First-principles data

Rb2WO4 (rubidium tungstate) [C2/m, monoclinic], substitutional F impurity at the O site (F_O), Wyckoff 4i, at 0.41 0 0.65 in direct coordinates by r²SCAN with HSE06 band edges -> zero-phonon line for hole capture in charge state 0 3.93 eV, dFC (hole capture, initial charge state 0) 1.66 eV, mean phonon energy of the q → q + 1 hole-capture transition with q = 0 46 meV, Huang–Rhys factor (lower bound) for hole capture in the 0 charge state 36.1, emission peak energy for radiative hole capture in charge state 0 2.27 eV